Computed values

1. BaAg2TiO4 (I222): r2SCAN meta-GGA NN Ti–O separation 1.83 Å, NN Ag–O separation 2.21 Å, NN Ba–O separation 2.87 Å